First-principles data

Calculations on MnFe3 (P2/m) with MEAM (force field) yield a unit cell volume of 47.42 Å³ and a number of atoms in the cell of 4.
Calculations on Cd2Zn5S4Se3 (R3m) with DFT (r2SCAN) yield a unit cell volume (hexagonal axes, Z = 3) of 944.2 Å³.
With BEEF-vdW, we obtain for TiAl (titanium aluminide) (Cmcm) a unit cell volume of 131.8 Å³ and a number of atoms in the cell of 8.
Calculations on V4InAlC2 (P-6m2) with DFT (PBEsol) yield a unit cell volume of 98.71 Å³ and a number of atoms in the cell of 8.
With hybrid DFT (HSE06), we obtain for CaBeAsH (P3m1) a unit cell volume (Z = 1) of 58.19 Å³.
With DFT (PBEsol), we obtain for VSnO4 (Pmn21) a unit cell volume of 145.4 Å³ and a number of formula units Z of 2.
Calculations on CsTi3Sb4Te (P6/mmm) with r2SCAN+rVV10 yield a unit cell volume (9 atoms) of 258.8 Å³.
Calculations on In8P3As2Sb3 (P3m1) with DFT (PBE) yield a unit cell volume of 493.5 Å³ and a number of formula units Z of 1.